compound & space group & theory & result \\
\hline
WCd$_6$ & Fm$\bar{3}$m & optB88-vdW & cell volume V 607.1 Å³; number of atoms in the cell 28 \\
InF$_3$ & R$\bar{3}$c & MS2 & cell volume V (hexagonal axes, 24 atoms) 363.1 Å³ \\
LaCu$_4$In & Cmmm & HSE06 & cell volume V 215.6 Å³; number of atoms in the cell 12 \\
Ba2BiMgO6 & Fm-3m & r2SCAN & cell volume V (40 atoms) 581.2 Å³; volume per atom 14.53 Å³ \\
ordered BaZr$_{0.5}$Ti$_{0.5}$O$_3$ & Fm$\bar{3}$m & LDA & cell volume V 527.3 Å³; number of atoms in the cell 40 \\
SrCo$_2$As$_2$ & I4/mmm & r2SCAN & cell volume V 182.3 Å³; number of atoms in the cell 10 \\
ordered Hg$_{0.5}$Cd$_{0.5}$C$_2$N$_2$S$_2$ & I$\bar{4}$ & r2SCAN & cell volume V 573.1 Å³; number of atoms in the cell 28 \\
Ga$_5$Al$_3$P$_8$ & Amm2 & PET-OMAD-S (machine-learned potential) & cell volume V 647.7 Å³; number of formula units Z 2 \\